DFT results

derived from AMSET without the carriers' screening of phonons (r²SCAN's bands fitted to HSE06's, with spin-orbit coupling), and from the phonons' Boltzmann equation (r²SCAN+rVV10) predicts that Zn5Te4S (space group Imm2) has a ZT_max (n-type, T = 600 K, κ_ph scaled from 300 K) of 0.070.